First-principles data

The Se vacancy in Mg₂Zn₃SeS₄ (I4̄m2) (at the defect's most favorable μ limit) was studied in r²SCAN with HSE06 band edges (remark: further charges may be stable), where its formation energy with Fermi level in mid gap equals 2.45 eV.

Cr on the Cu site in Cu₂In₂Te₃S (C2) (at the defect's most favorable μ limit) was studied in r²SCAN+rVV10 with HSE06 band edges, where its formation energy with Fermi level in mid gap equals 1.59 eV.

An interstitial H atom in Bi₆TeO₁₂ (R3̄) (at the defect's most favorable μ limit) was studied in r²SCAN+rVV10 with HSE06 band edges (remark: further charges may be stable), where its formation energy with Fermi level in mid gap equals 0.41 eV.

The Ge vacancy in Tl₂GeSe₃ (P1̄) (at the defect's most favorable μ limit) was studied in r²SCAN+rVV10 with HSE06 band edges (remark: further charges may be stable), where its formation energy with Fermi level in mid gap equals 0.97 eV.

Within r²SCAN with HSE06 band edges, a S-on-In antisite defect in diindium trisulfide (In₂S₃) (R3̄c) (at the defect's most favorable μ limit) (remark: further charges may be stable) is found to have a formation energy with Fermi level in mid gap of 1.71 eV.

An interstitial H atom in indium digermanate (In₂Ge₂O₇) (Fd3̄m) (at the defect's most favorable μ limit) was studied in r²SCAN with HSE06 band edges, where its formation energy with Fermi level in mid gap equals -0.03 eV.

A Se interstitial in orthorhombic stannous selenide (Pnma) (at the defect's most favorable μ limit) was studied in r²SCAN+rVV10 with HSE06 band edges (remark: further charges may be stable), where its formation energy with Fermi level in mid gap equals 2.13 eV.

An interstitial H atom in scheelite-type potassium tetraoxotechnetate(VII) (I4₁/a) (at the defect's most favorable μ limit) was studied in r²SCAN with HSE06 band edges, where its formation energy with Fermi level in mid gap equals 0.29 eV.

Within r²SCAN with HSE06 band edges, Si on B's site in Li6Ho(BO3)3 (P21/c) (site 4e at 0.06 0.62 0.69, in the growth that favours it most) is found to have a formation energy with Fermi level in mid gap of 1.01 eV.

The O vacancy in Ca₂PtSnO₆ (P2₁/c) (at (0.14, 0.2, 0.45), Wyckoff 4e, for the growth condition that minimizes the defect's E_f) was studied in r²SCAN with HSE06 band edges, where its formation energy with Fermi level in mid gap equals 2.20 eV.

Within r²SCAN with HSE06 band edges, an O interstitial in Na₃Cd₂AsO₆ (C2/m) (at the defect's most favorable μ limit) is found to have a formation energy with Fermi level in mid gap of 2.70 eV.

Mg on the In site in chalcopyrite copper indium ditelluride (at the defect's most favorable μ limit) was studied in r²SCAN+rVV10 with HSE06 band edges, where its formation energy with Fermi level in mid gap equals 0.04 eV.

Li on the Sr site in Sr₂SmSbO₆ (P2₁/c) (at the defect's most favorable μ limit) was studied in r²SCAN with HSE06 band edges, where its formation energy with Fermi level in mid gap equals 0.57 eV.

Within r²SCAN with HSE06 band edges, Li on the Cd site in ordered Cd₀.₁₂₅Zn₀.₈₇₅Se (F4̄3m) (at the defect's most favorable μ limit) is found to have a formation energy with Fermi level in mid gap of -0.10 eV.

F on the O site in orthorhombic lanthanum orthotantalate (4a site, fractional coordinates 0, 0.34, 0.78, growth limit where the defect forms most readily) was studied in r²SCAN with HSE06 band edges (remark: further charges may be stable; The perfect crystal gains by a distortion that a defect or a carrier set off in another calculation, so it is probably unstable at 0 K, and these numbers are for the undistorted form), where its formation energy with Fermi level in mid gap equals -1.13 eV.

Zr on the Sc site in Na₃NdSc₂Te₆ (C2/m) (at the defect's most favorable μ limit) was studied in r²SCAN+rVV10 with HSE06 band edges, where its formation energy with Fermi level in mid gap equals -0.08 eV.

Sn vacancy in ilmenite-type TiSnO3 (R-3) (in the growth that favours it most) was studied in r²SCAN+rVV10 with HSE06 band edges, where its formation energy with Fermi level in mid gap equals 1.04 eV.

Within r²SCAN with HSE06 band edges, the F vacancy in cubic calcium difluoride (at the defect's most favorable μ limit) is found to have a formation energy with Fermi level in mid gap of -2.04 eV.

Mg on the Al site in rhombohedral lanthanum aluminium oxide (at the defect's most favorable μ limit) was studied in r²SCAN with HSE06 band edges (remark: further charges may be stable), where its formation energy with Fermi level in mid gap equals -0.50 eV.

Within r²SCAN with HSE06 band edges, Li on the Zn site in zinc monoxide (ZnO) (P6₃mc) (2a site, fractional coordinates 0, 0, 0, growth limit where the defect forms most readily) (remark: further charges may be stable) is found to have a formation energy with Fermi level in mid gap of 0.81 eV.

F on the Se site in HgCd₂SeS₂ (Cmc2₁) (at the defect's most favorable μ limit) was studied in r²SCAN+rVV10 with HSE06 band edges, where its formation energy with Fermi level in mid gap equals 0.57 eV.

Within r²SCAN with HSE06 band edges, Ho on the Y site in Y₄Ga₂O₉ (P2₁/c) (at (0.24, 0.62, 0.72), Wyckoff 4e, for the growth condition that minimizes the defect's E_f) (remark: further charges may be stable) is found to have a formation energy with Fermi level in mid gap of 0.12 eV.

The Ba vacancy in Ba₃ZnON₂ (P4/mmm) (1a site, fractional coordinates 0, 0, 0, growth limit where the defect forms most readily) was studied in r²SCAN with HSE06 band edges, where its formation energy with Fermi level in mid gap equals 2.71 eV.

Zn on the Si site in β-trisilicon tetranitride (at the defect's most favorable μ limit) was studied in r²SCAN with HSE06 band edges (remark: further charges may be stable), where its formation energy with Fermi level in mid gap equals 1.90 eV.

Within r²SCAN with HSE06 band edges, a Ga-on-In antisite defect in Ag₂InGaO₄ (P3̄m1) (assuming phase equilibrium with the bulk decomposition products) (remark: Its formation energy is below zero at every Fermi level, so either the crystal takes up this defect in bulk, or a competing phase that would limit it isn't listed) is found to have a formation energy with Fermi level in mid gap of -0.41 eV.

Within r²SCAN+rVV10 with HSE06 band edges, Mg on the Cu site in CaYCuTeSe₂ (Cmcm) (at the defect's most favorable μ limit) is found to have a formation energy with Fermi level in mid gap of 1.14 eV.

An interstitial H atom in Zn₂GaPN₄ (I4̄) (at the defect's most favorable μ limit) was studied in r²SCAN with HSE06 band edges, where its formation energy with Fermi level in mid gap equals 1.68 eV.

Within r²SCAN with HSE06 band edges, La on Sr's site in Sr2ZnMoO6 (I4/m) (in the growth that favours it most) (remark: further charges may be stable) is found to have a formation energy with Fermi level in mid gap of -1.14 eV.

Vanadium on the Cd site in HgCdSeS (R3m) (at the defect's most favorable μ limit) was studied in r²SCAN+rVV10 with HSE06 band edges (remark: further charges may be stable), where its formation energy with Fermi level in mid gap equals 0.84 eV.

Within r²SCAN+rVV10 with HSE06 band edges, O on the As site in ZnInGeAs₃ (Cm) (2a site, fractional coordinates 0.83, 0, 0.6, growth limit where the defect forms most readily) is found to have a formation energy with Fermi level in mid gap of 1.66 eV.

O on the As site in HgGa₄As₄Se (R3m) (3a site, fractional coordinates 0, 0, 0.05, growth limit where the defect forms most readily) was studied in r²SCAN+rVV10 with HSE06 band edges, where its formation energy with Fermi level in mid gap equals 2.20 eV.

Within r²SCAN+rVV10 with HSE06 band edges, Sb on Te's site in TeO2 (C2/c) (in the growth that favours it most) is found to have a formation energy with Fermi level in mid gap of 0.69 eV.